crystal  space group  case  method  volume [Å³/atom]
Ni3PtSr2  No. 166  -  SG4  17.1
LaCu0.5Pt0.5Ge2  Cmcm  random alloy  r²SCAN  20.7
ReCoY2CSi2  No. 8  -  PET-OMat-S (machine-learned potential)  16.5
TaU3K2O12  No. 12  -  r²SCAN+U  18.6